First-principles data

According to r2SCAN+rVV10, monoclinic VSbTe4 (space group #12) has an average volume of vanadium atoms by Bader partitioning of 11.8 Å^3, an average volume of antimony atoms by Bader partitioning of 22.9 Å^3 and an average volume of tellurium atoms by Bader partitioning of 36.3 Å^3. According to r²SCAN, PdPtAuIn (space group Pmmm) has an average volume of palladium atoms by Bader partitioning of 15.9 Å^3, an average volume of platinum atoms by Bader partitioning of 18.7 Å^3, an average volume of gold atoms by Bader partitioning of 18.0 Å^3 and an average volume of indium atoms by Bader partitioning of 14.0 Å^3. According to r²SCAN, rhombohedral Ba2Hf7O16 (space group #148) has an average volume of barium atoms by Bader partitioning of 21.7 Å^3, an average volume of hafnium atoms by Bader partitioning of 10.0 Å^3 and an average volume of oxygen atoms by Bader partitioning of 13.1 Å^3. At the r2SCAN+rVV10 level, C5H6O7U (space group P21) shows an average volume of uranium atoms by Bader partitioning of 14.8 Å^3, an average volume of hydrogen atoms by Bader partitioning of 5.8 Å^3, an average volume of carbon atoms by Bader partitioning of 6.6 Å^3 and an average volume of oxygen atoms by Bader partitioning of 16.2 Å^3. According to r2SCAN+rVV10, monoclinic GeIrS4 (space group #12) has an average volume of germanium atoms by Bader partitioning of 11.2 Å^3, an average volume of iridium atoms by Bader partitioning of 15.0 Å^3 and an average volume of sulfur atoms by Bader partitioning of 21.9 Å^3. According to r²SCAN, tetragonal Ca2IrPtN (space group #123) has an average volume of calcium atoms by Bader partitioning of 12.6 Å^3, an average volume of iridium atoms by Bader partitioning of 23.6 Å^3, an average volume of platinum atoms by Bader partitioning of 32.4 Å^3 and an average volume of nitrogen atoms by Bader partitioning of 11.5 Å^3. According to r2SCAN+rVV10, rhombohedral K3CeY3Te8 (space group #166) has an average volume of potassium atoms by Bader partitioning of 22.6 Å^3, an average volume of cerium atoms by Bader partitioning of 21.3 Å^3, an average volume of yttrium atoms by Bader partitioning of 16.5 Å^3 and an average volume of tellurium atoms by Bader partitioning of 51.2 Å^3. According to r2SCAN+rVV10, orthorhombic CsNa5Sb2 (space group #71) has an average volume of cesium atoms by Bader partitioning of 49.9 Å^3, an average volume of sodium atoms by Bader partitioning of 14.1 Å^3 and an average volume of antimony atoms by Bader partitioning of 89.0 Å^3.